{"formula": "CaLa2Mn3O9", "sg": "No. 165", "xc": "r2SCAN+U", "volume of the conventional unit cell [Å³]": 345.3, "number of atoms in the cell": 30}
{"formula": "TaPtGe", "sg": "No. 62", "xc": "r2SCAN", "volume of the conventional unit cell [Å³]": 191.6, "number of atoms in the cell": 12}
{"formula": "Ca3Au2Sn2", "sg": "C2/m", "xc": "r2SCAN", "volume of the conventional unit cell [Å³]": 377.9, "number of formula units Z": 2}
{"formula": "NiV2Si2", "sg": "No. 127", "xc": "PBEsol", "volume of the conventional unit cell (10 atoms) [Å³]": 123.4}
{"formula": "Bi4As2S3", "sg": "No. 164", "xc": "HSE06+D3", "volume of the conventional unit cell (Z = 1) [Å³]": 228.4}
{"formula": "rhombohedral BiAlO3", "sg": "No. 161", "xc": "r2SCAN", "volume of the conventional unit cell (hexagonal axes) [Å³]": 333.9, "number of atoms in the cell": 30}
{"formula": "KAsP2O8", "sg": "No. 147", "xc": "r2SCAN", "volume of the conventional unit cell [Å³]": 156.6, "number of formula units Z": 1}
{"formula": "HfRhP", "sg": "No. 189", "xc": "PBEsol", "volume of the conventional unit cell [Å³]": 132.9, "number of atoms in the cell": 9}